MgAs2 in I4122
functional: r2SCAN+rVV10
unit-cell volume (Z = 4): 286.3 Å³
volume per atom: 23.86 Å³

In1 Mg2 Sn1 Sr1 in I4mm
functional: DFT-PBEsol
unit-cell volume (10 atoms): 273.0 Å³

Ag2 Se2 Sn1 Te1 in Cmc2₁
functional: PBE0-1/3
unit-cell volume: 712.4 Å³
number of formula units Z: 4

ZrTi2Ga5 in I4/mmm
functional: DFT-r2SCAN
unit-cell volume: 259.7 Å³
number of atoms in the cell: 16

B19 VPt in Pmma
functional: DFT-PBEsol
unit-cell volume (Z = 2): 55.10 Å³

Ge1 Hf6 in C2/m
functional: DFT-r2SCAN
unit-cell volume (Z = 20): 2957 Å³

Al1 Ga1 Sr1 Te4 in P4/nbm
functional: MS-PBEl
unit-cell volume: 484.7 Å³
number of atoms in the cell: 14
volume per atom: 34.62 Å³

Ba1 Ga1 O5 Ta1 in C2/c
functional: DFT-PBEsol
unit-cell volume: 459.2 Å³
number of atoms in the cell: 32

Eu1 La1 P4 Pd4 in P4/mmm
functional: DFT-r2SCAN
unit-cell volume (10 atoms): 173.8 Å³
volume per atom: 17.38 Å³

Ge1 Si2 Sn1 in P3m1
functional: DFT-PBEsol
unit-cell volume: 96.02 Å³
number of formula units Z: 1

bcc Au
functional: DFT-PBE
unit-cell volume (2 atoms): 36.45 Å³

cubic K₃Sb in Fm3̄m
functional: WC
unit-cell volume (Z = 4): 585.1 Å³